InGaS2Se (Cmc21) by r2SCAN+D3(BJ)-ATM -> unit cell volume 470.3 Å³, number of formula units Z 4
Sc5Bi4Te (I4/m) by r2SCAN+rVV10 -> unit cell volume (20 atoms) 528.8 Å³, volume per atom 26.44 Å³
Au₂Ag₂Pd₄Pt (Immm, orthorhombic) by r²SCAN -> unit cell volume (18 atoms) 288.2 Å³
Pd₂Fe₂Sc₃Zr (I4mm, tetragonal) by GGA-PBEsol -> unit cell volume (16 atoms) 256.9 Å³
V₆MnPb₂O₁₈ (R3, rhombohedral) by PBE+U -> unit cell volume (hexagonal axes, 81 atoms) 1079 Å³
NbTa₂N₃ (P6̄2c, hexagonal) by GGA-PBEsol -> unit cell volume 134.8 Å³, number of atoms in the cell 12, volume per atom 11.23 Å³
TlIn16Se7S16 (Pmm2) by HSEsol -> unit cell volume (Z = 2) 2401 Å³
ZnSnSeTe (Pm, monoclinic) by PET-OMAD-S (machine-learned potential) -> unit cell volume (4 atoms) 111.2 Å³